Computed values

Q: What does DFT-r2SCAN give for CsSr2GaO4 (Cmcm)?
A: The effective mass of electrons along the crystallographic a axis is 0.35 m_0, the electron effective mass me* along the c direction is 0.50 m_0 and the conduction-band effective mass along b is 0.59 m_0.

Task: estimate the DFT-PBEsol result for Hf3C2 (No. 166).
Answer: cell volume per atom 14.6 Å3/atom

Task: estimate the r²SCAN+rVV10 result for GaSiS3 (No. 162) (at 600 kelvin).
Answer: phonon thermal conductivity (κph) 1.8 W m-1 K-1, lattice contribution to thermal conductivity in the isotopically pure limit 1.8 W m-1 K-1, lattice thermal conductivity κL for 100 nm grains 1.4 W m-1 K-1, phononic thermal diffusivity 0.90 mm²/s, volumetric heat capacity at constant volume 1.99 MJ/(m³ K) and Cv-weighted anharmonic phonon linewidth as % of frequency 7.4

Q: What does r²SCAN+rVV10 give for non-crystalline Hf0.56Ta0.27Al0.17O2.05 (remark: a learned potential made the glass)?
A: The density is 8.24 g/cm^3.

Task: estimate the r²SCAN+rVV10 result for ordered TlI0.2Cl0.8 (No. 12).
Answer: calculated minimum vertical band gap in the presence of SOC 2.21 eV

Q: What does r²SCAN+U give for SrBiCoRuO6 (Pc)?
A: The formation energy is -1.74 eV atom⁻¹.

Task: estimate the HSE06+D3 result for Al2Cu2Te3Se (No. 5).
Answer: calculated bandgap 2.14 eV

Task: estimate the DFT-r2SCAN result for NiLa2Si2 (No. 12).
Answer: interband imaginary permittivity ε″ at 0.5 eV 45, interband imaginary permittivity ε″ at 0.75 eV 31, interband imaginary permittivity ε″ at 1 eV 26, interband imaginary permittivity ε″ at 1.25 eV 23, interband imaginary permittivity ε″ at 1.5 eV 19 and interband imaginary permittivity ε″ at 2 eV 16

Task: estimate the r²SCAN+rVV10 result for K2NpO2Cl4 (C2/m).
Answer: electron DOS effective mass 10 m_0, 300 K effective density of conduction-band states NC 8e+20 cm^-3, energy difference from the first conduction band to the next with the same spin 0.03 eV, absolute energy difference between the majority- and minority-spin conduction band edges 0.48 eV, hole DOS mass mdh 26 m_0 and effective valence band density of states (300 K) 3.3e+21 cm^-3

Task: estimate the DFT-r2SCAN result for IrNiFe2 (No. 139).
Answer: L* 85, CIELAB a* 0.00, b* -1 and chroma C* 1

Task: estimate the r²SCAN+U result for Fe4K14O13 (No. 14).
Answer: formation energy -1.62 eV atom⁻¹

Q: What does r²SCAN+rVV10 give for C9H6N3O7Tb (P-1)?
A: The second-order elastic constant C44 is 23.7 GPa, the second-order elastic constant C55 is 9.3 GPa, the second-order elastic constant C66 is 21.9 GPa, the second-order elastic constant C14 is -8.3 GPa, the second-order elastic constant C15 is 1.4 GPa and the second-order elastic constant C16 is -15.8 GPa.

Task: estimate the DFT-r2SCAN result for GaMn3Cr2 (No. 123).
Answer: unscreened intraband plasma energy 4.12 eV, lowest of the three principal unscreened plasma energies 2.62 eV, lowest plasmon frequency 15.16 eV, αs (opaque sample) 46 %, visible light transmission (VLT) through a 10 nm film 32 % and width of the photon-energy range with hyperbolic dispersion 0.00 eV

Task: estimate the HSE06 + spin-orbit coupling result for Al0.0625Ga0.9375N/AlN on AlN(0001) (remark: this method failed a lab check: barrier for holes).
Answer: barrier height for holes going from Al0.0625Ga0.9375N to AlN 0.838 eV

Task: estimate the DFT-r2SCAN result for WSc (No. 129).
Answer: mean Bader basin volume V_Bader of Sc 14.2 Å3 and mean Bader basin volume V_Bader of W 25.4 Å3

Task: estimate the r²SCAN+rVV10 with HSE06 band edges result for Pm-3m PdCu3(111) on P-3m1 ZrSe2(0001) (remark: this method failed a lab check: a barrier's change between two metals on one substrate).
Answer: electron barrier height 0.15 eV and hole barrier height 0.69 eV

Task: estimate the r²SCAN with HSE06 band edges result for the point defect O(Sb) in GaPt2Zr2Sb (No. 122) (under the most favorable growth conditions for the defect) (remark: further charges may be stable).
Answer: defect formation energy at mid-gap 4.98 eV

Task: estimate the r²SCAN+rVV10 result for C20H12F4N2 (No. 14).
Answer: ΔE(VB1–VB2) 0.00 eV

Task: estimate the DFT-HSE06 result for the point defect Ag(i) in non-crystalline La–Al–O (20 at.% La, 20 at.% Al and 60 at.% O) (remark: this method missed its lab check; a learned potential made the glass).
Answer: site-to-site standard deviation of the vertical transition level (+2 → +1) relative to the valence band maximum 0.43 eV, site-to-site standard deviation of the vertical transition level (0 → +1) relative to the valence band maximum 0.35 eV, site-to-site standard deviation of the vertical transition level (0 → -1) relative to the valence band maximum 0.34 eV and site-to-site standard deviation of the vertical transition level (-1 → 0) relative to the valence band maximum 0.16 eV

Q: What does DFT-HSE06 give for P on S's site in BiGa2S4 (P4/nnc)?
A: The (+/0) CTL above the VBM is 0.69 eV, the (+/0) CTL below the CBM is 2.61 eV, the (0/−) CTL above the VBM is 0.79 eV and the (0/−) CTL below the CBM is 2.51 eV.

Q: What does DFT-r2SCAN give for PtCo3 (No. 139)?
A: The reflectivity (450 nm) is 63 %, the reflectivity (550 nm) is 64 %, the reflectivity (633 nm) is 65 % and the reflectivity (650 nm) is 65 %.

Q: What does DFT-HSE06 give for Ga3In3P4As2 (No. 21) (2/2 superlattice)?
A: The formation energy is -0.39 eV atom⁻¹.

Q: What does r²SCAN shifted to the HSE06 gap give for Ca2Te3O8 (No. 15)?
A: The optical absorption edge at 1 μm⁻¹ (direct transitions only) is 4.95 eV, the calculated absorption edge offset above Eg is 0.00 eV, the optical absorption edge at 10 μm⁻¹ (direct transitions only) is 5.24 eV, the coefficient of direct absorption for 589 nm light is 0.00 per μm and the η_max of an ideal 0.5 μm thick solar cell (direct transitions only) is 0.0 %.

Q: What does DFT-r2SCAN give for yttrium titanium tantalate (No. 14)?
A: The average partial charge on yttrium by Bader partitioning is 2.30 e, the average partial charge on titanium by Bader partitioning is 2.33 e, the average partial charge on tantalum by Bader partitioning is 3.01 e and the average partial charge on oxygen by Bader partitioning is -1.27 e.

Q: What does DFT-r2SCAN give for Pt3NiV2 (No. 25)?
A: The cell volume per atom is 13.7 Å3/atom.

Task: estimate the DFT-HSE06 result for a random alloy of Si0.967Sn0.033 (Fd-3m).
Answer: bandgap calculated with spin–orbit coupling (SOC) 1.07 eV

Task: estimate the r²SCAN+rVV10 result for SiO2 (0001) (quartz structure) with an Ag (001) overlayer (remark: this method failed a lab check: a work of adhesion's change between two substrates).
Answer: work of interfacial separation per unit area 0.320 J/m², work of adhesion Wad (at most 2γ_metal) 0.315 J/m² and Young–Dupré contact angle 139 degrees
Experimentally, Ag on SiO2 has a work of adhesion of 0.174 J/m² (1373 K, liquid metal, in He-5%H2, sessile drop).

Task: estimate the DFT-r2SCAN result for V2RhSrO8 (No. 164).
Answer: volume-normalised absorption cross-section of a small spherical particle in water over 400–700 nm 3.9 μm²/μm³ and volume-normalised absorption cross-section of a small spherical particle in water over 700–1350 nm 2.6 μm²/μm³

Task: estimate the r²SCAN+rVV10 result for C9H12N4O2S (C2/m).
Answer: ΔE(VB1–VB2) 0.22 eV

Q: What does r²SCAN+U give for KNi4P3O12 (No. 58)?
A: The mean Bader basin volume V_Bader of K is 19.8 Å3, the mean Bader basin volume V_Bader of Ni is 9.4 Å3, the mean Bader basin volume V_Bader of P is 2.8 Å3 and the mean Bader basin volume V_Bader of O is 14.1 Å3.

Task: estimate the DFT-r2SCAN result for Pt3Pd2Ca (No. 191).
Answer: bulk modulus K 166 GPa

Q: What does DFT-r2SCAN give for ZnMgRb2F6 (No. 123)?
A: The rubidium electric field gradient (Vzz) is 0.193 ×10²¹ V/m², the asymmetry parameter of the electric field gradient at Rb is 0.87, the Rb quadrupolar coupling constant CQ (absolute value) is 0.623 MHz, the max. NQR freq. (Rb) is 0.349 MHz, the magnesium electric field gradient (Vzz) is 0.131 ×10²¹ V/m² and the asymmetry parameter of the electric field gradient at Mg is 0.00.